First-principles data

YInGe2O7 in C2 ((001) in-plane biaxial strain of +2%) was studied in GGA-PBEsol, where its volume equals 14 A^3/atom.
Within r2SCAN meta-GGA, Ba3WO5Cl2 in Cmcm is found to have a W–O nearest-neighbor distance of 1.74 Å, a Ba–O nearest-neighbor distance of 2.62 Å and a Ba–Cl nearest-neighbor distance of 3.15 Å.
Sr2AgF6 in P-1 was studied in r²SCAN shifted to the HSE06 gap, where its long-wavelength index of refraction equals 1.56, its optical dielectric constant equals 2.44, its n at 589 nm equals 1.59, its long-wavelength refractive-index anisotropy equals 0.148, its double refraction for 589 nm light equals 0.177 and its Abbe coefficient equals 26.
Fr3BeH5 in I4/mcm was studied in r2SCAN meta-GGA, where its avg. Bader vol. (Fr) equals 42.4 Å³, its avg. Bader vol. (Be) equals 2.3 Å³ and its avg. Bader vol. (H) equals 15.6 Å³.
Within r2SCAN meta-GGA, Na3Ga(SO4)3 in R-3 is found to have an EFG tensor eigenvalue V_zz for Na of 0.71 ×10²¹ V/m², an EFG asymmetry parameter η at the Na site of 0.44, a magnitude of C_Q(Na) of 1.78 MHz, a highest zero-field quadrupole resonance frequency of the Na nuclei of 0.919 MHz, an EFG tensor eigenvalue V_zz for S of -3.19 ×10²¹ V/m² and an EFG asymmetry parameter η at the S site of 0.96.
Within r2SCAN meta-GGA, MnNi2Pt in P4/mmm is found to have an enthalpy of formation of -0.4 eV atom⁻¹.
Within r²SCAN with spin–orbit coupling, Co2Ni3Pt3 in Pmmm is found to have a spin-only magnetisation of 0.91 T.
BaP4Te2 in Pnma was studied in r²SCAN+rVV10, where its compression modulus equals 35 GPa.
Rb3ScNb2O8 in P-3m1 was studied in r²SCAN with spin–orbit coupling, where its valence-band spin splitting equals 0.00 meV, its spin-splitting coefficient α_VB equals 0.00 eV Å, its spin splitting of the conduction band equals 0.00 meV and its CB spin-splitting coefficient α equals 0.00 eV Å.
Rh in P63/mmc was studied in r2SCAN meta-GGA, where its mean surface energy of the equilibrium morphology equals 2.41 J/m^2, its proportion of the equilibrium particle surface occupied by the dominant facet type equals 39 %, its equilibrium crystal shape (ECS) flatness equals 1, its elongation of the crystal's equilibrium form equals 1, its sphericity of the Wulff shape equals 0.94 and its 5 nm particle formation energy equals 0.278 eV atom⁻¹.
Within GGA-PBEsol, CoIr3 in Pm-3m is found to have a volume of 13 A^3/atom.
Within r²SCAN+rVV10, C6H11BrO2 in P21/c is found to have an energy above the convex hull of 99 meV per atom, an E_coh per atom of 4.33 eV atom⁻¹ and a volumetric mass density of 1.78 g/cc.
Within r²SCAN+rVV10 with HSE06 band edges, SrCa2BiN in P4/mmm is found to have a p-type Fermi-level pinning energy relative to the valence band maximum of -0.33 eV and an n-type pinning energy below the conduction band minimum of -0.94 eV.
Within GGA-PBEsol, GaSbTeO6 in P312 is found to have a wavenumber of the lowest-lying optical phonon at the Brillouin zone centre (negative if imaginary) of 59.57 cm⁻¹.
Within HSE06 hybrid DFT, C15H9ClO in P21 is found to have a calculated smallest direct gap of 2.46 eV and a calculated band gap in the presence of spin-orbit coupling of 2.46 eV.
MgGa2Al2 in C2/c was studied in r2SCAN meta-GGA, where its L* value equals 95, its a* equals 0.00, its CIELAB yellow-blue coordinate b* equals 0.00 and its C* equals 0.00.